First-principles data

AgSnBi [F-43m], Hg substituting for Ag, 1 in 8 / LAK / D(E) averaged from about 0.4 eV below to about 0.4 eV above E_F: 0.354 states/eV per atom
Ga2AsP(100) [zincblende (110)] on top of ZnGeAs2(110) / HSE06 (remark: not checked against measurements) / band offset VBM(Ga2AsP) − VBM(ZnGeAs2): -0.27 eV / band offset CBM(Ga2AsP) − CBM(ZnGeAs2): 0.45 eV
Dy3Zn11 [Immm] / r2SCAN / perceptual lightness L*: 80 / CIELAB a* (+ red, − green): 4 / CIELAB b*: -1 / C*_ab: 4
CsF5FrMn [#47], keeping the FrRbMnF5 lattice / r2SCAN / total magnetic moment per atom: 0.00 μB/atom